According to r2SCAN+rVV10, a-Hf17.3Ti8.7Zr7.3O66.7 (remark: a learned potential made the glass; this method failed its lab check; its conductivities tend to be low) has a Allen-Feldman thermal conductivity (600 K) of 1.08 W/(m K).
According to r2SCAN+rVV10, amorphous arsenic-selenium (23 at.% As and 77 at.% Se) (remark: a learned potential made the glass; this method failed its lab check; its conductivities tend to be low) has a Allen-Feldman thermal conductivity (600 K) of 0.140 W/(m K).
According to r2SCAN+rVV10, amorphous germanium-antimony-selenium-sulfur (5 at.% Ge, 27 at.% Sb, 18 at.% Se and 50 at.% S) (remark: a learned potential made the glass; this method failed its lab check; its conductivities tend to be low) has a Allen-Feldman thermal conductivity (600 K) of 0.176 W/(m K).
According to r2SCAN+rVV10, a-La26.4Hf11.3O62.3 (remark: a learned potential made the glass; this method failed its lab check; its conductivities tend to be low) has a Allen-Feldman thermal conductivity (600 K) of 0.835 W/(m K).